When Zn2InGaP2O2 in Pm (1 + 1 superlattice) is calculated with DFT (PBEsol), the reflectance at 589 nm is 28.16 %, the real part of the complex refractive index at 589 nm is 3.076, the imaginary refractive index (589 nm) is 0.716, the real part of the complex refractive index at 193 nm is 1.643 and the imaginary refractive index (193 nm) is 2.030.

When PuGaSn in P6/mmm is calculated with DFT (PBEsol), the reflectance at 589 nm is 62.25 %, the real part of the complex refractive index at 589 nm is 3.631, the imaginary refractive index (589 nm) is 4.126, the real part of the complex refractive index at 193 nm is 0.880 and the imaginary refractive index (193 nm) is 2.420.

We ran DFT (PBEsol) on elemental bismuth (Bi) in Pnma and found that its reflectance at 589 nm is 95.64 %, its real part of the complex refractive index at 589 nm is 0.330, its imaginary refractive index (589 nm) is 5.334, its real part of the complex refractive index at 193 nm is 0.940 and its imaginary refractive index (193 nm) is 2.094. As measured, Bi (R-3m) has a refractive index of 2.07 (at 630 nm, bulk metal).

When Nb2Pt in I4/mcm is calculated with revTPSS, the reflectance at 589 nm is 60.02 %, the real part of the complex refractive index at 589 nm is 3.590, the imaginary refractive index (589 nm) is 3.854, the real part of the complex refractive index at 193 nm is 1.419 and the imaginary refractive index (193 nm) is 2.115.

When SnMoO4 in I41md is calculated with BEEF-vdW, the reflectance at 589 nm is 15.20 %, the real part of the complex refractive index at 589 nm is 2.271, the imaginary refractive index (589 nm) is 0.114, the real part of the complex refractive index at 193 nm is 2.259 and the imaginary refractive index (193 nm) is 1.103.

We ran HSE06+BSE on gallium antimonate (GaSbO4) in P2/c and found that its reflectance at 589 nm is 12.76 % and its real part of the complex refractive index at 589 nm is 2.112.

When Mg4GaSn5 in P4/mmm (+3% uniaxial strain along [110], other dimensions held) is calculated with DFT (r2SCAN), the reflectance at 589 nm is 71.83 %, the real part of the complex refractive index at 589 nm is 2.459, the imaginary refractive index (589 nm) is 4.791, the real part of the complex refractive index at 193 nm is 0.238 and the imaginary refractive index (193 nm) is 1.999.

When Rh4CuAl5 in P4/mmm is calculated with DFT (PBEsol), the reflectance at 589 nm is 55.18 %, the real part of the complex refractive index at 589 nm is 2.310, the imaginary refractive index (589 nm) is 3.108, the real part of the complex refractive index at 193 nm is 1.903 and the imaginary refractive index (193 nm) is 1.856.

We ran DFT (PBEsol) on Ru2Pd3Pt3 in C222 and found that its reflectance at 589 nm is 76.63 %, its real part of the complex refractive index at 589 nm is 2.579, its imaginary refractive index (589 nm) is 5.597, its real part of the complex refractive index at 193 nm is 0.968, its imaginary refractive index (193 nm) is 1.635 and its wavenumber of the lowest-lying optical phonon at the Brillouin zone centre (negative if imaginary) is 82.72 1/cm.

We ran DFT (PBEsol) on CuAl2-type In2Cu in I4/mcm and found that its reflectance at 589 nm is 82.81 %, its real part of the complex refractive index at 589 nm is 1.808, its imaginary refractive index (589 nm) is 5.847, its real part of the complex refractive index at 193 nm is 0.410 and its imaginary refractive index (193 nm) is 1.945.

We ran DFT (r2SCAN) on WSn3S4Se4 in R3m and found that its reflectance at 589 nm is 34.15 %, its real part of the complex refractive index at 589 nm is 2.566, its imaginary refractive index (589 nm) is 1.695, its real part of the complex refractive index at 193 nm is 2.179 and its imaginary refractive index (193 nm) is 2.367.